## LiMnSe2 (I-42d)
r2SCAN meta-GGA results
mass density: 3.83 g/cm^3
crystal binding energy relative to isolated atoms: 3.37 eV per atom
Fermi-level density of states: 0.366 per eV per atom

## CoSn-type TaN
DFT (PBE) results
mass density: 13.86 g/cm^3
crystal binding energy relative to isolated atoms: 7.42 eV per atom
Fermi-level density of states: 0.13 per eV per atom
experiment: density 14.34 g/cm³ (B35 type); TaN (hexagonal, P-62m): cohesive energy 7.8 eV per atom (atomization enthalpy at 298 K, thermochemical cycle)

## Hf2CuAl (P4/mmm), on the lattice of Ti2CuAl
DFT (PBEsol) results
remark: doubtful
unscreened plasma frequency along c: 3.639 eV
product of resistivity and electron mean free path along the c direction: 24.10 10⁻¹⁶ Ω m²

## LiIrGa2 (Fm-3m, no. 225)
PET-OMAD-S (machine-learned potential) results
heat of formation: -0.50 eV per atom

## Cs2OsO4Br2 (R3m)
r2SCAN+rVV10 results
mass density: 3.98 g/cm^3
E_compound − E_competing phases: 49 meV per atom
crystal binding energy relative to isolated atoms: 4.16 eV per atom

## rhombohedral WS2, nanosheet, 4 layers
PET-MAD-S 1.6+D3(BJ) (machine-learned potential) results
cleavage energy: 0.54 J m-2

## Li5Ir2PdPt2 (Amm2, no. 38)
r2SCAN+rVV10 results
mass density: 11.40 g/cm^3
E_compound − E_competing phases: 30 meV per atom
crystal binding energy relative to isolated atoms: 4.37 eV per atom
Fermi-level density of states: 0.36 per eV per atom

## trigonal Mg3Bi2
DFT (PBEsol) results
remark: without LO-TO splitting
maximum zone-center phonon frequency (no LO-TO splitting): 231 cm-1

## WSi3C4 (P3m1, no. 156)
DFT (PBEsol) results
remark: without LO-TO splitting
maximum zone-center phonon frequency (no LO-TO splitting): 832 cm-1

## GaBAs2 (R3m)
DFT (PBEsol) results
bulk modulus B0: 93 GPa

## MoS2, doped with 10^19 cm⁻³ Nb, grown at 1100 °C with anion share 0.85
r2SCAN results
log10 of the hole concentration in cm⁻³: 18.46
acceptor binding energy: 0.0980 eV
log₁₀ solid solubility (cm⁻³): 20.89
thermodynamic supersaturation: -1.11 eV

## PbGa2Br4 (Cmmm)
a fit to the RPA's screening (on r2SCAN's bands) results
range-separation parameter: 1.10 Å⁻¹

## CsCdNbTe4 (I-4, no. 82)
r2SCAN, of the electrons alone, at long wavelengths results
index of refraction (n): 2.475
birefringence Δn: 0.229

## ScNiIn2 (Cmcm)
r2SCAN meta-GGA results
mass density: 7.29 g/cm^3
E_compound − E_competing phases: -18 meV per atom
crystal binding energy relative to isolated atoms: 3.82 eV per atom
Fermi-level density of states: 0.41 per eV per atom

## LiCoGe2 (Cmcm)
r2SCAN meta-GGA results
total magnetic moment per atom: 0.00 Bohr magnetons per atom

## MgCd2Se3 (P3m1, no. 156)
PET-OMAD-S (machine-learned potential) results
remark: without LO-TO splitting
maximum zone-center phonon frequency (no LO-TO splitting): 282 cm-1

## Ca5Mn3O8 (F222, no. 22)
r2SCAN+U results
calculated minimum direct band gap: 3.35 eV

## CaHg2O2 (C2/m)
r2SCAN+rVV10 results
heat of formation: -1.55 eV per atom

## Tl3Ni2MnCl9 (R3m, no. 160)
r2SCAN+U+rVV10 results
calculated minimum direct band gap: 2.76 eV

## Ge2SiC (P-4m2, no. 115), -3% uniaxial strain along [001]
PET-MAD-S 1.6 (machine-learned potential) results
total energy per atom referenced to zero strain: 7.119 meV per atom
tension-positive uniaxial stress: -4.495 GPa

## CdCl2 (P-4m2, no. 115), nanosheet, 1 layer
PET-OMAD-S+D3(BJ) (machine-learned potential) results
cleavage energy: 0.24 J m-2

## GaN (P63/mmc, no. 194)
DFT-LDA results
energy relative to wurtzite: 582.1 meV per atom

## CrAl4 (I4/m, no. 87)
r2SCAN meta-GGA results
total magnetic moment per atom: 0.00 Bohr magnetons per atom

## VH2 (Fm-3m, no. 225), on the lattice of NbH2
revPBE results
calculated bandgap: 0.00 eV